Q: What does r²SCAN give for Zn15Ir2Y2 (space group No. 166)?
A: The states at the Fermi level is 0.28 per eV per atom.

Task: estimate the r²SCAN result for FeMn2As2 (space group No. 72).
Answer: states at the Fermi level 0.21 per eV per atom

Q: What does r²SCAN give for Cu9ZrMg2 (space group No. 166)?
A: The states at the Fermi level is 0.53 per eV per atom.

Task: estimate the r²SCAN result for Ga6IrMg2 (space group No. 164).
Answer: states at the Fermi level 0.27 per eV per atom

Q: What does r²SCAN give for Am2ZnRaS5 (space group No. 140)?
A: The states at the Fermi level is 0.62 per eV per atom.

Q: What does r²SCAN give for BiPd2Te (space group No. 57)?
A: The states at the Fermi level is 0.44 per eV per atom.

Q: What does r²SCAN give for Ca3Ni8Pt (space group R-3m)?
A: The states at the Fermi level is 0.64 per eV per atom.

Q: What does r²SCAN+U give for Ti2Ba2O5 (space group No. 123)?
A: The states at the Fermi level is 0.13 per eV per atom.

Q: What does r²SCAN give for GaRh (space group No. 198)?
A: The states at the Fermi level is 0.21 per eV per atom.

Task: estimate the r²SCAN result for AlRhLa (space group No. 62).
Answer: states at the Fermi level 0.54 per eV per atom

Q: What does r²SCAN give for In2Zn9La (space group No. 166)?
A: The states at the Fermi level is 0.31 per eV per atom.

Task: estimate the r²SCAN result for FeZrSc (space group No. 12).
Answer: states at the Fermi level 0.82 per eV per atom

Q: What does r²SCAN give for Sr3PtSn2 (space group Pnma)?
A: The states at the Fermi level is 0.73 per eV per atom.

Q: What does r²SCAN give for Nb2Co2Pd (space group P4/mbm)?
A: The states at the Fermi level is 0.56 per eV per atom.

Q: What does r²SCAN give for Bi2Ni3Se2 (space group No. 166)?
A: The states at the Fermi level is 0.44 per eV per atom.

Q: What does r²SCAN give for Cu4TeSe3 (space group No. 31)?
A: The states at the Fermi level is 0.70 per eV per atom.

Task: estimate the r²SCAN result for BiSn4In4 (space group No. 139).
Answer: states at the Fermi level 0.46 per eV per atom

Q: What does r²SCAN give for WErC2 (space group No. 62)?
A: The states at the Fermi level is 0.28 per eV per atom.

Q: What does r²SCAN give for Ga3Rh2 (space group No. 139)?
A: The states at the Fermi level is 0.59 per eV per atom.

Q: What does r²SCAN give for In3Cu2NiZr2Sc (space group No. 38)?
A: The states at the Fermi level is 0.47 per eV per atom.

Task: estimate the r²SCAN result for Ga2RhMg3 (space group No. 71).
Answer: states at the Fermi level 0.44 per eV per atom

Q: What does r²SCAN give for SnRuMg2 (space group No. 194)?
A: The states at the Fermi level is 0.53 per eV per atom.

Task: estimate the r²SCAN result for Ag3Te (space group No. 221).
Answer: states at the Fermi level 0.20 per eV per atom

Task: estimate the r²SCAN+rVV10 result for YbCaAsBr (space group No. 160).
Answer: states at the Fermi level 0.37 per eV per atom